Calculated properties

compound  space group  system  method  remark  surface ionization potential [eV]
TiSn₃S₈  P2/m  nanosheet, layer number N = 1  HSE06+D3  -  7.07
C₁₀H₁₈Cu₂N₄O₁₀  P1̄  (011̄) face, top layer H, then H, a half layer of H and N, from the bulk band edges  DFT-HSE06  -  6.17
Ba₂Sn  Pnma  (100) face, top layer Ba, then Ba and 2 Sn, from the bulk band edges  DFT-r2SCAN  -  1.93
Dion–Jacobson RbNdTa₂O₇  P4/mmm  (100) face, top layer Ta₂O₅, then RbNdO₂, from the bulk band edges  DFT-HSE06  4f levels left out  6.76
Ca7NbSi2N9  P-1  (-123) surface  DFT-r2SCAN  -  3.42
C4S2F12  P21/c  (100) surface  r²SCAN+rVV10  -  8.22
Al₂BP₂As  I4̄m2  (100) face, slab thickness = 3.6 Å  DFT-HSE06  -  5.65
Rb₂TiBr₆  Fm3̄m  (110) face, top layer 2 Br, then Rb₂TiBr₂, from the bulk band edges  DFT-HSE06  -  7.17
CaAl12O19  P63/mmc  (10-10) surface  DFT-r2SCAN  -  5.75
Sr₂CoF₆  P2₁/c  (001) face, top layer F, then Co, from the bulk band edges  r²SCAN+U  -  6.82
TaBO₄  I4₁/amd  (101) face  DFT-r2SCAN  -  7.48
PbSb₂Te₄  R3̄m  (101̄4) face, top layer a half layer of Pb, then Te, from the bulk band edges  r²SCAN+rVV10  -  4.50
2H-AgGaO₂  -  (101̄1) face, top layer a half layer of Ga, then O, from the bulk band edges  DFT-r2SCAN  -  5.15
Sr₂Cu₂HfSe₅  C2/m  (010) face, slab thickness = 4.0 Å  DFT-HSE06  -  5.76
AgCuGeSe₃  Cc  (010) face, slab thickness = 18.1 Å  DFT-r2SCAN  -  5.16
Sr3NiNb2O9  P-3m1  (10-11) surface, ending in half a plane of NiO2 over SrO, from the bulk band edges  DFT-HSE06  -  6.37